DFT results

## Zr2TiAs2 (#127)
r²SCAN results
first-neighbor distance r(Ti–As): 2.68 angstrom
first-neighbor distance r(Zr–As): 2.68 angstrom

## amorphous Si76Al24 oxide
r²SCAN results
remark: a learned potential made the glass
formation energy per atom: -2.924 eV/atom

## MgCu2O3 (#65)
PBEsol results
lattice constant a: 3.876 angstrom
lattice constant b: 10.87 angstrom
lattice constant c: 2.925 angstrom
crystal density: 5.375 g/cc
average nearest-neighbor distance: 1.932 angstrom

## Ba5SnTe6 (#12), tin-on-barium antisite, Wyckoff position 4g (0, 0.33, 0)
r²SCAN+rVV10 with HSE06 band edges results
remark: further charges may be stable
E_ZPL (electron capture, initial charge +1): 1.90 eV
relaxation energy for electron capture in charge state +1: 0.49 eV
mean energy of the phonons coupled to electron capture by a center of charge +1: 11 meV
lower-bound Huang-Rhys factor for capture of an electron by the defect with charge +1: 46.3
classical electron capture barrier for charge state +1: 1.03 eV
emission maximum assuming radiative electron capture by a center of charge +1: 1.42 eV

## MnIn2SbO8 (Cmmm)
r²SCAN+U results
spontaneous magnetization: 0.16 T
degree of spin polarisation at the Fermi energy: 94 %

## Cr2IrB2 (Immm)
r²SCAN results
ε_2 at 3 eV excluding the intraband (Drude) term: 19
ε_2 at 5 eV excluding the intraband (Drude) term: 9.5

## Li3NbO4 (#13), manganese on the lithium site, defect at 2f (0.5, 0.87, 0.25), synthesis conditions under which it forms most readily
r²SCAN with HSE06 band edges results
remark: further charges may be stable
E_f(q = +3, E_F = E_VBM): -8.89 eV
E_f(q = +2, E_F = E_VBM): -6.37 eV
E_f(q = +1, E_F = E_VBM): -3.33 eV

## Ga2SbP (#122)
HSE06 results
formation energy: -0.35 eV/atom

## Sc4GeAs2Se (#10)
r²SCAN results
rigidity modulus: 55.2 GPa
modulus of elasticity in tension: 137 GPa
Poisson coefficient: 0.24
crystal density: 4.84 g/cc
modulus of hydrostatic compression: 87.3 GPa
elastic anisotropy (universal index): 0.52

## KNa2Sc3Se6 (#8)
vdW-DF3-opt2 results
remark: doubtful: it includes the strain energy of another functional's geometry
formation energy: -1.66 eV/atom

## AgScS2 (P-3m1)
r²SCAN with spin–orbit coupling results
remark: The undoped crystal's own electrons and holes change the coefficient by 10 μV/K or more up to 10¹⁸ per cm³ at 900 K, and the second set's often at heavier doping and lower temperature too. Those values hang on the gap, and on giving electrons and holes the same relaxation time. r2SCAN usually makes a gap too narrow. HSE06 gives these bands a gap of 1.91 eV
undoped thermopower at 900 K with ∇T along a: 9 μV/K
thermoelectric power of the undoped crystal parallel to the c axis at 900 K: 426 μV/K

## Li2CuPtO4 (#10)
r²SCAN results
energy above the convex hull: 41 meV per atom
cohesive energy (E_coh): 4.28 eV/atom
crystal density: 7.24 g/cc
DFT+SOC formation energy: -1.284 eV/atom